First-principles data

According to r²SCAN, Li3(CN2)(N3) [P-1, triclinic] has a total magnetic moment per formula unit of 0.00 μB. According to r²SCAN, ThPa3Hf2Si2N4 [I-4m2, tetragonal] has a total spin moment per formula unit of 0.00 μB. According to WC, CoPt [Pm-3m] (remark: another spin order may be lower) has a magnetic moment of 2.23 μB/formula unit. At the rev-vdW-DF2 level, GaTe [R-3m, rhombohedral] shows a net magnetic moment per f.u. of 0.00 Bohr magnetons. At the r²SCAN level, Zr4Pt2N [Fd-3m] shows a magnetic moment of 0.00 μB per formula unit. At the r²SCAN level, LaPd2O4 [I41/a] shows a total magnetic moment of 0.45 μB per formula unit. According to r²SCAN, AuCo4NiSn2 [Amm2, orthorhombic] (remark: another spin order may be lower) has a total magnetic moment of 5.39 μB per formula unit. According to r2SCAN+rVV10, InSnS3 [R-3, rhombohedral] has a magnetic moment per formula unit of 0.00 μB.